Calculated properties

According to DFT-r2SCAN, AlCuSTe [Pmm2] has a volume of the conventional unit cell of 89.92 Å³ and a number of formula units Z of 1.